Calculated properties

When stannite HgCu₂GeS₄ is calculated with r2SCAN meta-GGA, the slope of the VB edge energy vs. temperature at room temperature in a fixed cell is -0.05 meV/K, the shift of the valence band top due to zero-point vibrations in a fixed cell is 12 meV and the VB edge energy shift ΔE_v at room temperature excluding lattice expansion is -5 meV.